Task: estimate the r²SCAN result for TiPd2 (Immm, no. 71).
Answer: theoretical energy band gap 0.0 eV

Q: What does HSE12 give for Cd2La2CuAgP4 (Cm, no. 8) (in the Mg2La2CuAgP4 lattice)?
A: The theoretical minimum direct band gap is 1.118 eV.

Task: estimate the rMS-RPBEl result for SrPdH6 (R-3m, no. 166).
Answer: volume per atom 11 Å^3/atom

Task: estimate the r2SCAN+rVV10 with HSE06 band edges result for R3m InSe(0001) on P21/m Bi2In4S9(101).
Answer: barrier height for holes going from the film to the substrate -0.08 eV